Computed values

With rev-vdW-DF2, we obtain for Ti4GaSn (space group C2/m, monoclinic) a conventional cell volume (Z = 2) of 205.1 Å³ and a volume per atom of 17.09 Å³.
Calculations on Zr3VO8 (space group Pm-3m, cubic) with r2SCAN yield a conventional cell volume of 125.7 Å³ and a number of formula units Z of 1.